## ordered In0.75Ga0.25Se0.5S0.5 (R3m), +2% biaxial strain in the (0001) plane
rVV10 results
ΔE vs. the undeformed cell: 5.383 meV/atom
average in-plane stress (tensile positive): 1.515 GPa

## MgPd6V (P4/mmm)
r²SCAN results
remark: metallic, and in good metals electrons carry most of the heat
bulk-to-shear modulus ratio: 2.57
P-wave velocity VP: 4.94 km s⁻¹
S-wave velocity VS: 2.50 km s⁻¹
average sound speed v_avg: 2.80 km s⁻¹
Debye characteristic temperature: 340 K
minimum lattice contribution to the thermal conductivity: 0.92 W m-1 K-1

## BaCu2S4Sn (P3121), (10-10) slab, S termination above Sn, S and Cu, from the bulk band edges
HSE06 results
surface ionization potential: 5.0 eV

## BiMgScSe4 (P2/m)
HSE06 results
calculated band gap: 1.3 eV

## SnSiP3 (Pnma)
r²SCAN results
shear modulus G: 38.3 GPa
tensile modulus: 95.5 GPa
Poisson's coefficient ν: 0.25
mass per unit volume: 3.74 g/cm3
inverse volume compressibility: 60.9 GPa
universal anisotropy index A^U: 0.64

## Sr3P2 (I-42d)
r2SCAN+rVV10 results
E_hull: 0.0 meV/atom
cohesive energy (E_coh): 3.86 eV atom⁻¹
mass per unit volume: 3.59 g/cm3
measured: Sr3P2 (phase not stated): density 2.68 g/cm³

## ordered Ga0.5Al0.5N (Pmc21)
r2SCANh results
calculated minimum direct band gap: 4.35 eV
mass per unit volume: 4.79 g/cm3
E_compound − E_competing phases: 3 meV/atom

## monoclinic AlNbO4, at 600 K
r²SCAN results
lattice thermal conductivity: 7.9 W m-1 K-1
κL (isotopically pure): 7.9 W m-1 K-1
κL at 100 nm grain size: 5.4 W m-1 K-1
thermal diffusivity of the lattice: 2.5 mm²/s
constant-volume heat capacity: 3.17 MJ/(m³ K)
heat-capacity-weighted anharmonic linewidth-to-frequency ratio in percent: 3.1

## AgPd4Y5 (P4/mmm)
r²SCAN results
formation energy per atom: -0.8 eV atom⁻¹

## ordered Ba0.5Sr0.5SbAs (Pm)
MACE-MPA-0 (machine-learned potential) results
G_VRH: 15.86 GPa
E_VRH: 41.03 GPa
Voigt-Reuss-Hill Poisson ratio ν_VRH: 0.294
vL (polycrystal): 3.151 km s⁻¹
isotropic aggregate VS: 1.703 km s⁻¹
elastic-constant Debye temperature TD: 179.6 K

## ordered Sr0.5Ca0.5Al2O4 (Imm2), at 600 K
r²SCAN results
median phonon MFP for thermal transport: 1.7 nm
median group velocity of heat-carrying phonons: 2.7 km s⁻¹
median relaxation time τ of the heat carriers: 0.82 ps

## Dy5Tl3 (P63/mcm)
r²SCAN results
avg. Im ε_inter for λ from 800 to 2500 nm: 27

## Cu3MgNi4O12 (Im-3)
r²SCAN results
site-averaged Ni spin moment (incl. induced contributions): 0.75 Bohr magnetons

## Cd4PbS5 (I4/mmm)
r²SCAN results
DOS within ~0.2 eV of EF: 0.053 states/eV per atom

## MnPd12Y3 (P4/mmm)
r²SCAN results
Vzz(Mn): -0.42 ×10²¹ V/m²
Mn quadrupolar asymmetry parameter ηQ: 0.00
Mn quadrupolar coupling magnitude: 3.38 MHz
maximum manganese nuclear quadrupole resonance (NQR) frequency: 1.01 MHz

## B2Cu2N3Y3 (I4/mmm)
r²SCAN results
optical absorption per unit volume of a small spherical particle in water between 400 and 700 nm: 20 μm²/μm³
optical absorption per unit volume of a small spherical particle in water between 700 and 1350 nm: 14 μm²/μm³

## NbVW14 (Cmmm)
r²SCAN results
W–W nearest-neighbor distance: 2.73 Å
shortest Nb–W bond length: 2.74 Å
shortest V–W bond length: 2.74 Å

## CdH6IrNa (F-43m)
HSE06+BSE results
energy of the lowest optically active exciton: 4.562 eV
BSE refractive index at 589 nm: 2.416

## La5GaTe8 (I-4), holes
r2SCAN+SOC results
remark: The undoped crystal's own electrons and holes change the coefficient by 10 μV/K or more up to 10¹⁸ per cm³ at 900 K, and the second set's often at heavier doping and lower temperature too. Those values hang on the gap, and on giving electrons and holes the same relaxation time. r2SCAN usually makes a gap too narrow. HSE06 gives these bands a gap of 1.38 eV
Seebeck coefficient (1e+18 cm⁻³ doping, 300 K): 574 μV K⁻¹
Seebeck coefficient (1e+19 cm⁻³ doping, 300 K): 376 μV K⁻¹
Seebeck coefficient (1e+20 cm⁻³ doping, 300 K): 183 μV K⁻¹
Seebeck coefficient (1e+21 cm⁻³ doping, 300 K): 41 μV K⁻¹

## C16H18ClNO3 (P-1)
r2SCAN+rVV10 shifted to the HSE06 gap results
calculated blueshift of the absorption onset from the bandgap: 0.30 eV
direct-transition absorption onset at α = 10 × 10⁴ cm⁻¹: 2.21 eV
direct optical absorption coefficient α at λ = 589 nm: 0.00 per μm
ideal solar conversion efficiency of a 0.5 micron thick PV cell without phonon-assisted absorption: 9.5 %

## Cu2HgSnS2Se2 (C2), Br substituting for S, 1 in 8
PBEsol+D3(BJ) results
remark: doubtful: it includes the strain energy of another functional's geometry
substitution energy E_sub: 0.5 eV

## DyIn2Ni (Cmcm)
r²SCAN results
bulk modulus B: 91 GPa

## CaNi4Ga (Cmmm)
r²SCAN results
formation energy per atom: -0.3 eV atom⁻¹

## Hg2S4Si (I-42m)
r2SCAN+rVV10 shifted to the HSE06 gap results
RI at 589 nm (polarization ⊥ c): 2.73
refractive index at 589 nm for light polarized along c: 2.68